Calculated properties

Within r2SCAN+rVV10 with HSE06 band edges, P-site Ge in o-silicon diphosphide in Pbam (Wyck. 4h, x/a = 0.11, y/b = 0.61, z/c = 0.5) (remark: further charges may be stable) is found to have a zero-phonon line for electron capture in charge state 0 of 0.98 eV, a reorganization energy for electron capture by the q = 0 defect of 0.29 eV, a mean phonon energy Eph for capture of an electron by the 0 charge state of 27 meV, a Huang–Rhys factor S (lower bound, electron capture, q = 0) of 10.9, a classical barrier for nonradiative electron capture in the 0 charge state of 0.40 eV and a PL peak position for radiative electron capture by the 0 charge state of 0.68 eV.